PET-MAD-S 1.6 (machine-learned potential) gives Ga₅P₂As₃ (space group R3m) a unit cell volume (hexagonal axes) of 652.5 Å³, a number of formula units Z of 3 and a volume per atom of 21.75 Å³.

DFT-r2SCAN gives Ti₃Nb₃C₄N₂ (space group P4mm) a unit cell volume of 126.6 Å³ and a number of atoms in the cell of 12.

DFT (LDA) gives tetragonal zirconium oxysulfide a unit cell volume of 78.90 Å³ and a number of formula units Z of 2.

B3LYP predicts that AgSnSiAs3 (space group P1) has a unit cell volume of 315.0 Å³ and a number of atoms in the cell of 12.

DFT (LDA) predicts that Pb₃SSeTe (space group P3m1) has a unit cell volume (Z = 1) of 171.9 Å³.

PET-OMAD-S+D3(BJ) (machine-learned potential) predicts that alpha-TiNBr (space group Pmmn) has a unit cell volume (Z = 2) of 102.1 Å³ and a volume per atom of 17.02 Å³.

PET-OMat-S (machine-learned potential) gives CoPt₆Mn₅ (space group Cmmm) a unit cell volume of 350.8 Å³, a number of formula units Z of 2 and a volume per atom of 14.62 Å³.

r²SCAN+rVV10 gives TaOBr₃ (tantalum(V) oxybromide) (space group C2/m) a unit cell volume of 516.2 Å³ and a number of atoms in the cell of 20.

DFT-r2SCAN predicts that Mg₂PdSi (space group R3m) has a unit cell volume (hexagonal axes) of 211.4 Å³, a number of atoms in the cell of 12 and a volume per atom of 17.62 Å³.

rev-vdW-DF2 predicts that TaNbS2Te2 (space group P3m1) has a unit cell volume of 138.9 Å³ and a number of atoms in the cell of 6.

DFT-r2SCAN predicts that Fr₂KScF₆ (space group Fm3̄m) has a unit cell volume of 795.2 Å³, a number of atoms in the cell of 40 and a volume per atom of 19.88 Å³.

DFT-r2SCAN predicts that Y₆Se₅S (space group C2/m) has a unit cell volume of 565.7 Å³ and a number of formula units Z of 2.

RPBE predicts that AlBNAs (space group R3m) has a unit cell volume (hexagonal axes, Z = 3) of 154.4 Å³ and a volume per atom of 12.87 Å³.

DFT-r2SCAN predicts that Hf₃TaN (space group Pm3̄m) has a unit cell volume of 87.50 Å³ and a number of atoms in the cell of 5.

DFT-r2SCAN gives wurtzite-derived Zn₃MoN₄ a unit cell volume of 194.4 Å³ and a number of formula units Z of 2.

DFT-PBEsol predicts that ordered Zr₅Al₀.₅Ga₀.₅Sb₃ (space group P3̄1m) has a unit cell volume (18 atoms) of 370.5 Å³ and a volume per atom of 20.58 Å³.

DFT-r2SCAN gives ordered CuIn₀.₅Al₀.₅Se₂ (space group I4̄) a unit cell volume (16 atoms) of 368.8 Å³ and a volume per atom of 23.05 Å³.

DFT-PBEsol gives In₄AlGaF₁₂ (space group C2/m) a unit cell volume (Z = 2) of 512.8 Å³ and a volume per atom of 14.24 Å³.

DFT-PBEsol predicts that GeSi₃ (space group P3m1) has a unit cell volume of 82.39 Å³, a number of formula units Z of 1 and a volume per atom of 20.60 Å³.

DFT-PBEsol predicts that Sn₃S₂Se (space group C2/c) has a unit cell volume of 586.0 Å³ and a number of atoms in the cell of 24.

DFT-r2SCAN gives Zr₃Pt₂NiGa₃ (space group P6̄2m) a unit cell volume (9 atoms) of 152.3 Å³.

DFT-PBEsol predicts that CdBe₄SSe₄ (space group Imm2) has a unit cell volume of 364.3 Å³, a number of atoms in the cell of 20 and a volume per atom of 18.22 Å³.

r²SCAN+rVV10 gives C₁₇H₁₄O₆ (space group P1̄) a unit cell volume (Z = 2) of 663.8 Å³.

DFT (LDA) predicts that ordered Ga₀.₅Al₀.₅P₀.₅Sb₀.₅ (space group R3m) has a unit cell volume (hexagonal axes) of 284.9 Å³ and a number of atoms in the cell of 12.